1. CuAuAl$_2$O$_4$ (P$\bar{6}$m2, No. 187): r2SCAN with spin–orbit coupling (remark: The undoped crystal's own electrons and holes change the coefficient by 10 μV/K or more up to 10¹⁸ per cm³ at 900 K, and the second set's often at heavier doping and lower temperature too. Those values hang on the gap, and on giving electrons and holes the same relaxation time. r2SCAN usually makes a gap too narrow. HSE06 gives these bands a gap of 2.11 eV) σ$_{aa}$/τ at zero doping and T = 900 K 0.0041 ×10¹⁸ per Ω m s, undoped electrical conductivity over relaxation time along the c axis at 900 K 0.0046 ×10¹⁸ per Ω m s
2. SrAl$_4$O$_7$(110) with a TiSi$_2$(021) [Cmcm] overlayer: r2SCAN+rVV10 shortest film–substrate distance 1.70 angstrom, interface dipole barrier 2.20 eV